DFT results

| formula | symmetry | theory | remark | result |
|---|---|---|---|---|
| TiGe | #194 | AM05 | - | unit-cell volume (Z = 2) 69.46 Å³; volume per atom 17.36 Å³ |
| zinc phosphorus trisulfide (Zn₂P₂S₆) | #12 | r²SCAN+rVV10 | - | volume of the conventional unit cell (Z = 2) 395.8 Å³ |
| Rh₃Ni₅ | #119 | PBEsol | - | volume of the conventional unit cell (Z = 2) 186.9 Å³ |
| Mn₂VGeN | #140 | BEEF-vdW | doubtful | unit cell volume 229.5 Å³; number of formula units Z 4 |
| VAg₄ | #12 | HISS | - | volume of the conventional unit cell (Z = 2) 178.7 Å³; volume per atom 17.87 Å³ |
| ScHfPTe | R3m | r2SCAN | - | cell volume V (hexagonal axes) 256.0 Å³; number of atoms in the cell 12; volume per atom 21.33 Å³ |
| BaPtSb | #187 | r²SCAN+rVV10 | - | unit cell volume (3 atoms) 87.96 Å³ |
| rutile-type palladium(II) fluoride | - | PBEsol | - | cell volume V (Z = 2) 80.16 Å³ |
| RuRhP | #216 | HSE06 | - | volume of the conventional unit cell 164.1 Å³; number of atoms in the cell 12 |
| PtIr₃Ge₂Si₂ | #6 | PW91 | - | cell volume V 125.1 Å³; number of atoms in the cell 8 |
| CuPt-ordered InGaSb2 | R3m | PBEsol | - | unit cell volume (hexagonal axes) 379.2 Å³; number of formula units Z 3; volume per atom 31.60 Å³ |
| Cs₂RuRh₃Sb₄ | #21 | r²SCAN+rVV10 | - | conventional cell volume (Z = 2) 552.8 Å³ |